First-principles data

rubidium copper tantalum selenide (Rb2CuTaSe4) (Fddd, No. 70), N at the Se position
functional: r2SCAN+rVV10 with HSE06 band edges
remark: further charges may be stable
(0/-1) charge transition level above the VBM: 1.24 eV
(0/-1) charge transition level below the CBM: 1.67 eV

Nb3VSn2 intermetallic (Amm2, No. 38), at the lattice parameters of HfNb3Sn2
functional: LAK
electronic DOS in a window of about ±0.2 eV centered on the Fermi energy: 0.451 states/eV per atom

copper niobium oxide (CuNbO3) (C2/m, No. 12), biaxially strained by +3% in the (100) plane
functional: PBEsol
remark: doubtful
εs: 18.2

C8H6CrO4 (P-1, No. 2)
functional: r2SCAN+rVV10
mean Cr Bader volume: 8.2 Å^3
mean H Bader volume: 6.1 Å^3
mean C Bader volume: 10.3 Å^3
mean O Bader volume: 19.5 Å^3

ScSe(100) (Fm-3m) on a PbZrO3(001) (Pbam) substrate
functional: r2SCAN+rVV10
shortest interatomic distance across the interface: 2.03 Å
interfacial dipole: 0.63 eV

ordered LiTa0.125Nb0.875O3 (R3, No. 146), W at the Nb position, at (0.17, 0.83, 0.11) on the 9b Wyckoff position
functional: r2SCAN with HSE06 band edges
remark: further charges may be stable
no. of unpaired electrons for defect charge +1: 0.00
no. of unpaired electrons for defect charge 0: 1
no. of unpaired electrons for defect charge -1: 0.00

lithium scandium bromide (LiScBr4) (P2/m, No. 10)
functional: rVV10
bulk modulus: 19 GPa

In2Al3GaAs4P2 (Cm), at 1 GPa
functional: HSE06
mean atomic volume: 23.5 Å³/atom

ordered AcTe0.5Se0.5 (I4_1/amd, No. 141)
functional: r2SCAN+rVV10
mean atomic volume: 34.2 Å³/atom

F5O7V6 (P1, No. 1)
functional: r2SCAN+U
calculated Eg^dir: 0.50 eV

potassium actinium uranium sulfide (K2Ac2US6) (C2/m, No. 12)
functional: r2SCAN+rVV10
electric field gradient Vzz at K: -1.08 ×10²¹ V/m²
potassium electric field gradient (EFG) asymmetry parameter: 0.10
magnitude of CQ(K): 1.57 MHz
highest-frequency K NQR line: 0.787 MHz
electric field gradient Vzz at Ac: 19.5 ×10²¹ V/m²
actinium electric field gradient (EFG) asymmetry parameter: 0.16

Li4PdCd intermetallic (Cmcm, No. 63)
functional: r2SCAN
ρ × λ (worst axis): 14.7 ×10⁻¹⁶ Ω m²

Co2AgZn9 (P4/mmm)
functional: r2SCAN
d ln M/d ln V: 1.46
hydrostatic bulk modulus: 113 GPa

C16H12N2O5 (P-1, No. 2)
functional: r2SCAN+rVV10 shifted to the HSE06 gap
calculated blueshift of the absorption onset from the bandgap: 0.03 eV
direct absorption onset at α = 10 μm⁻¹: 3.89 eV
absorption coefficient at 589 nm from direct transitions: 0.00 per μm
photovoltaic efficiency limit of a 0.5 μm film from direct optical transitions: 10.7 %

bixbyite In2O3 (Ia-3, No. 206)
functional: PBEsol
εs: 11.3

barium copper hafnium sulfide (BaCu2HfS4) (I222, No. 23)
functional: r2SCAN
magnitude of CQ(Cu): 47.4 MHz
highest-frequency Cu NQR line: 23.7 MHz
electric field gradient Vzz at Hf: -8.00 ×10²¹ V/m²
hafnium electric field gradient (EFG) asymmetry parameter: 0.08
magnitude of CQ(Hf): 652 MHz
highest-frequency Hf NQR line: 140 MHz